{"compound": "nickel ferrite (NiFe2O4)", "space_group": "R3m", "method": "DFT-r2SCAN", "cell volume V (hexagonal axes, Z = 6) [Å³]": 436.4}
{"compound": "PbLa3Te2", "space_group": "Immm", "method": "DFT-r2SCAN", "cell volume V (Z = 2) [Å³]": 423.2}
{"compound": "TaZrTi2Si4", "space_group": "Pm", "method": "PET-OMat-S (machine-learned potential)", "cell volume V (Z = 1) [Å³]": 125.4}
{"compound": "Tl2CO3", "space_group": "C2/m", "method": "DFT-PBEsol", "cell volume V [Å³]": 426.3, "number of atoms in the cell": 24, "volume per atom [Å³]": 17.76}
{"compound": "CdY2Ag", "space_group": "Fm-3m", "method": "DFT-r2SCAN", "cell volume V (16 atoms) [Å³]": 399.4}
{"compound": "In3B2As5", "space_group": "Imm2", "method": "r2SCANh", "cell volume V (Z = 2) [Å³]": 429.7}
{"compound": "Sc2BiS", "space_group": "C2/m", "method": "DFT-PBEsol", "cell volume V [Å³]": 168.7, "number of formula units Z": 2}
{"compound": "ScMg4NbRh4", "space_group": "Cmmm", "method": "DFT-r2SCAN", "cell volume V (Z = 2) [Å³]": 334.0}